Simulation summary

monoclinic Sc$_{3}$Ta$_{2}$NbC$_{6}$ (C2/m) was studied in r2SCAN, where its magnitude of the Nb quadrupole coupling constant equals 23.2 MHz and its highest nuclear quadrupole resonance frequency of niobium equals 3.87 MHz. tetragonal ScNbNi$_{14}$ (P4/mmm) was studied in r2SCAN, where its magnitude of the Nb quadrupole coupling constant equals 7.63 MHz and its highest nuclear quadrupole resonance frequency of niobium equals 1.27 MHz. SbNS2Cl8 (P21/c) was studied in r2SCAN+rVV10, where its magnitude of the N quadrupole coupling constant equals 3.99 MHz and its highest nuclear quadrupole resonance frequency of nitrogen equals 3.05 MHz. tetragonal CaMgB$_{12}$ (P4/mmm) was studied in r2SCAN, where its magnitude of the Mg quadrupole coupling constant equals 0.104 MHz and its highest nuclear quadrupole resonance frequency of magnesium equals 0.031 MHz.